{"formula": "monoclinic AlScMgO₄", "sg": "C2/m, no. 12", "xc": "HSE", "net magnetic moment [μB per formula unit]": 0.00}